First-principles data

With PET-OMat-S (machine-learned potential), we obtain for Mn2CuZn (P4/mmm) (remark: not the ground state) a unit-cell volume of 53.76 Å³ and a number of formula units Z of 1.
With r2SCAN, we obtain for InRuNiSc (F-43m, no. 216) a unit-cell volume of 252.0 Å³ and a number of formula units Z of 4.
Calculations on CaPd3B (P4mm) with AM05 yield a unit-cell volume of 76.07 Å³ and a number of atoms in the cell of 5.
With r2SCAN+rVV10, we obtain for B2 barium selenide a unit-cell volume of 61.74 Å³ and a number of atoms in the cell of 2.